First-principles data

r²SCAN+rVV10 run on CsCePo2 [R-3m, rhombohedral] finished: mean Bader charge (Cs) = 0.74 e, mean Bader charge (Ce) = 1.65 e, mean Bader charge (Po) = -1.20 e
r2SCAN meta-GGA run on Ba2SnS3F2 [Pnma, orthorhombic], absolute temperature 300 K finished: frequency below which heat is carried (50%) = 37 cm-1, frequency below which heat is carried (90%) = 92 cm-1
HSE06 + SOC run on Al(IO3)3 [P6_3, hexagonal], hole-type charge carriers (remark: The holes are so heavy that they may hop rather than move in bands, which the calculation assumes) finished: Seebeck coefficient at 900 K (doping 1e+18 per cm³) = 824 μV/K, Seebeck coefficient at 900 K (doping 1e+19 per cm³) = 626 μV/K, Seebeck coefficient at 900 K (doping 1e+20 per cm³) = 427 μV/K, Seebeck coefficient at 900 K (doping 1e+21 per cm³) = 231 μV/K
r2SCAN meta-GGA run on Pd2ZnAl [Fm-3m, cubic] finished: mean Bader basin volume (Pd) = 19.1 Å³, mean Bader basin volume (Zn) = 11.1 Å³, mean Bader basin volume (Al) = 6.8 Å³
HSE06 hybrid DFT run on RbBaNpS4 [I4mm] finished: computed least direct gap = 1.52 eV
r²SCAN+rVV10 run on Ba2PaSb3 [C2/m, monoclinic] finished: mean electron effective mass = 1.30 m_e
r²SCAN+rVV10 run on Ba2SnP2 [P2_1/c, monoclinic] finished: energy above hull = 26 meV/atom, cohesive energy = 4.03 eV/atom, density = 4.80 g/cm³, formation energy with spin-orbit coupling = -1.026 eV/atom
r2SCAN meta-GGA run on Sr2Pt4BiAs3 [P-4m2, tetragonal] finished: absorption of a small sphere in water (400 to 700 nm) = 23 μm²/μm³, absorption of a small sphere in water (700 to 1350 nm) = 6.9 μm²/μm³
r2SCAN meta-GGA run on rhombohedral Al4C3 [R-3m, rhombohedral], under +3.38% shear between [0001] and [11-20] finished: computed smallest direct gap = 2.339 eV
r²SCAN+rVV10 run on ordered K0.4Li0.6I [C2/m, monoclinic] finished: energy above hull = 3 meV/atom, cohesive energy = 2.89 eV/atom, density = 3.62 g/cm³, formation energy with spin-orbit coupling = -1.479 eV/atom
r2SCAN meta-GGA run on Eu2RhSbO7 [Imma, orthorhombic] finished: electrons per atom (filled shells, Sb 5s) = 0.7, band centre from the Fermi level (filled shells, Sb 5s) = -9.49 eV, electrons per atom (filled shells, Sb 5p) = 1.1, band centre from the Fermi level (filled shells, Sb 5p) = -6.38 eV, electrons per atom (filled shells, O 2p) = 4.9, band centre from the Fermi level (filled shells, O 2p) = -4.01 eV
r2SCAN meta-GGA run on MgTaN2 [P63/mmc] finished: formation energy = -1.30 eV/atom
r²SCAN shifted to the HSE06 gap run on KPbVO5 [C2/c, monoclinic] finished: refractive index at long wavelengths = 2.05, electronic permittivity = 4.20, refractive index at 589 nm = 2.14, birefringence at long wavelengths = 0.129, birefringence at 589 nm = 0.153, Abbe number = 14
r2SCAN meta-GGA run on Tl2MnInO6 [P1, triclinic] finished: shear modulus = 54.2 GPa, Young's modulus = 144 GPa, Poisson ratio = 0.33, density = 8.87 g/cm³, hydrostatic bulk modulus = 129 GPa, universal anisotropy index = 0.49
r2SCAN meta-GGA run on hcp Zn [P6_3/mmc, hexagonal] finished: phonon energy below which half of the resistivity at 77 K lies = 7.8 meV
r2SCAN meta-GGA run on ScAuZn11 [C2/m, monoclinic] finished: states at the Fermi level per eV per atom of its element (Sc 3d) = 0.98, states at the Fermi level per eV per atom of its element (Au 5d) = 0.064, states at the Fermi level per eV per atom of its element (Zn 3d) = 0.006
r2SCAN meta-GGA run on Sr3In2O6 [I4/mmm, tetragonal] finished: bulk over shear modulus = 2.80, longitudinal sound speed = 5.27 km/s, transverse sound speed = 2.59 km/s, mean sound speed = 2.91 km/s, Debye temperature = 346 K, minimum lattice thermal conductivity = 0.93 W/(m K)
HSE06 hybrid DFT run on RbMgHF2 [P4/mmm] finished: computed least direct gap = 7.03 eV, computed band gap with spin-orbit coupling = 6.92 eV
rigid-ion Morse (force field) run on BaCu2O2 [I4_1/amd, tetragonal], under +4.5% shear between [100] and [001] finished: energy relative to the unstrained cell = 1.531 meV/atom, shear stress = 0.682 GPa
HSE06 hybrid DFT run on ilmenite NaBiO3 [R-3, rhombohedral] finished: net magnetic moment = 0.00 μB/atom
r2SCAN meta-GGA run on Cr2TiS4 [C2/m] finished: mean on site force constant (Cr) = 169 N/m, mean on site force constant (Ti) = 126 N/m, mean on site force constant (S) = 138 N/m
r²SCAN+rVV10 with HSE06 band edges run on ordered Sb2Se0.75S2.25 [P-1, triclinic], substitutional fluorine impurity at the selenium site (FSe), 2i site at (0.27, 0.3, 0.29) finished: zero phonon line (hole capture at charge -1) = 0.96 eV, relaxation energy (hole capture at charge -1) = 0.77 eV, mean phonon energy (hole capture at charge -1) = 10 meV, lower bound on the Huang Rhys factor (hole capture at charge -1) = 80.7, classical barrier to nonradiative capture (hole capture at charge -1) = 0.01 eV
r²SCAN+rVV10 run on SrAu2SiTe4 [I222, orthorhombic] finished: hole mass (along c) = 0.21 m_e, hole mass (along b) = 0.39 m_e, hole mass (along a) = 2.0 m_e
r2SCAN meta-GGA run on CrCoSi(101) surface [Pnma, orthorhombic], top layer CrSi, then Cr finished: surface energy = 2.32 J/m2